{"formula": "VMg4O5", "sg": "R-3m", "xc": "DFT-r2SCAN", "spin-spiral energy gain over the lowest collinear state [meV per magnetic atom]": 3.0, "spin-spiral twist rate q [° per nm]": 404, "real-space periodicity of the spiral magnetic order [angstrom]": 9, "departure from collinearity between the closest mutually rotated neighbouring moments in the spiral [deg]": 60}
{"formula": "V4SbTe3", "sg": "P6_3/mmc", "xc": "r²SCAN+rVV10", "spin-spiral energy gain over the lowest collinear state [meV per magnetic atom]": 0.0, "spin-spiral twist rate q [° per nm]": 0, "departure from collinearity between the closest mutually rotated neighbouring moments in the spiral [deg]": 0.00, "fraction of the spin-twist energy cost canceled by competing exchange interactions [%]": 10}